Q: What does r2SCAN+rVV10 give for C₂H₉BKN (space group No. 14)?
A: The vertical distance between the top and bottom atoms of a layer is 9.57 Å, the d_interlayer (bulk) is 10.60 Å and the shortest interlayer contact is 2.42 Å.

Q: What does r2SCAN+rVV10 give for C₃₂H₂₂Cd₂N₆O₁₄ (space group No. 2)?
A: The vertical distance between the top and bottom atoms of a layer is 12.31 Å, the d_interlayer (bulk) is 9.67 Å and the shortest interlayer contact is 2.34 Å.

Task: estimate the r2SCAN+rVV10 result for Al₂P₂Se₆ (space group No. 146).
Answer: vertical distance between the top and bottom atoms of a layer 3.17 Å, relaxation strain of the exfoliated layer 0.0 %, d_interlayer (bulk) 6.37 Å and shortest interlayer contact 3.80 Å

Task: estimate the r2SCAN+rVV10 result for MnRuSe₂ (space group No. 115).
Answer: vertical distance between the top and bottom atoms of a layer 3.08 Å, relaxation strain of the exfoliated layer 0.0 %, d_interlayer (bulk) 5.62 Å and shortest interlayer contact 3.71 Å